We ran r2SCAN on SrGa2P2 (R-3m) and found that its electron effective mass is 0.36 m_0. We ran r2SCAN+rVV10 on Bi<sub>5</sub>O<sub>7</sub>F (C2/m, monoclinic) and found that its electron effective mass is 1.10 m_0. When Cs2KYAs2 (Ibam) is calculated with r2SCAN+rVV10, the electron effective mass is 0.40 m_0. We ran r2SCAN+U on magnesium zinc vanadium oxide (MgZnV<sub>2</sub>O<sub>6</sub>) (Cm, monoclinic) and found that its electron effective mass is 6.60 m_0. When Na(H<sub>2</sub>SO<sub>4</sub>)<sub>3</sub>(HSO<sub>4</sub>) (P1, triclinic) is calculated with r2SCAN+rVV10, the electron effective mass is 0.57 m_0. When LiInSe<sub>2</sub> (LISe) (P-4m2, tetragonal) is calculated with r2SCAN, the electron effective mass is 0.19 m_0. We ran r2SCAN on sodium yttrium scandium selenide (Na<sub>3</sub>YSc<sub>2</sub>Se<sub>6</sub>) (C2/m, monoclinic) and found that its electron effective mass is 0.71 m_0. We ran r2SCAN on cesium palladium fluoride (Cs<sub>2</sub>PdF<sub>4</sub>) (P4/mmm, tetragonal) and found that its electron effective mass is 5.30 m_0. When α-tin difluoride (C2/c, monoclinic) is calculated with r2SCAN, the electron effective mass is 0.93 m_0. When tetragonal strontium molybdate(VI) is calculated with PBEsol, the electron effective mass is 2.27 m_0. We ran r2SCAN on barium molybdenum oxide (BaMo<sub>2</sub>O<sub>4</sub>) (Imma, orthorhombic) (remark: doubtful) and found that its electron effective mass is 1.12 m_0. When terbium holmium thulium nitride (TbHo<sub>2</sub>TmN<sub>4</sub>) (P2/m, monoclinic) is calculated with r2SCAN, the electron effective mass is 0.19 m_0. When bismuth uranium sulfide (BiUS<sub>4</sub>) (P2/m, monoclinic) is calculated with r2SCAN+rVV10, the electron effective mass is 7.20 m_0. When lithium mercury aluminum selenide (LiHg<sub>2</sub>AlSe<sub>4</sub>) (I-4, tetragonal) is calculated with r2SCAN+D3(BJ), the electron effective mass is 0.17 m_0. We ran r2SCAN on strontium bismuth copper oxide (Sr<sub>2</sub>BiCuO<sub>6</sub>) (C2/m, monoclinic) and found that its electron effective mass is 4.30 m_0. We ran r2SCAN on GdBN2 (R-3c) and found that its electron effective mass is 0.77 m_0. We ran r2SCAN on Sr3B2N4 (Immm) and found that its electron effective mass is 0.51 m_0. When SnHg2MgTe4 (I-4) is calculated with PBEsol, the electron effective mass is 0.29 m_0. When calcium titanium oxide (Ca<sub>4</sub>Ti<sub>3</sub>O<sub>10</sub>) (I4/mmm, tetragonal) is calculated with r2SCAN, the electron effective mass is 0.66 m_0. We ran HSE06 on MgCd<sub>4</sub>S<sub>3</sub>Se<sub>2</sub> (R3m, rhombohedral) and found that its electron effective mass is 0.16 m_0. When Ru(TeO3)2 (P21/c) is calculated with r2SCAN, the electron effective mass is 15.00 m_0. We ran BEEF-vdW on yttrium hafnium zirconium oxide (Y<sub>4</sub>Hf<sub>3</sub>Zr<sub>3</sub>O<sub>18</sub>) (Cm, monoclinic) (at p = 5 GPa) (remark: doubtful) and found that its electron effective mass is 0.99 m_0. We ran r2SCAN on half-Heusler TiCoAs (F-43m, cubic) and found that its electron effective mass is 2.61 m_0. When cesium neptunium vanadium oxide (CsNpV<sub>2</sub>O<sub>8</sub>) (C2/m, monoclinic) is calculated with r2SCAN, the electron effective mass is 3.00 m_0. When SrSnTeO6 (P-31c) is calculated with r2SCAN, the electron effective mass is 0.45 m_0. We ran r2SCAN+rVV10 on Na3MgIn3Br8 (R-3m) and found that its electron effective mass is 0.62 m_0. When LiBC (lithium borocarbide) (P6<sub>3</sub>/mmc, hexagonal) is calculated with r2SCAN, the electron effective mass is 0.26 m_0. We ran r2SCAN on AgAlSeS (Cc) and found that its electron effective mass is 0.21 m_0. We ran r2SCAN+U on Co<sub>6</sub>OF<sub>11</sub> (C2, monoclinic) and found that its electron effective mass is 13.00 m_0. When (NH<sub>4</sub>)<sub>2</sub>VO(P<sub>2</sub>O<sub>7</sub>) (P4bm, tetragonal) is calculated with r2SCAN+U+rVV10, the electron effective mass is 28.00 m_0. We ran HSE12s on PbHg<sub>2</sub>SSe<sub>2</sub> (Cmc2<sub>1</sub>, orthorhombic) (remark: doubtful) and found that its electron effective mass is 0.87 m_0. When C<sub>2</sub>H<sub>6</sub>NaO<sub>3</sub>PSe (P2<sub>1</sub>/c, monoclinic) is calculated with r2SCAN+rVV10, the electron effective mass is 2.30 m_0.